Calculated properties

We ran the study of adsorption in HSE06 (starting from r2SCAN+rVV10's structures) on In4(P2S6)3(100) surface (P21/c) and found that its ΔE_ads(CO) at the HSE06 level is -0.01 eV.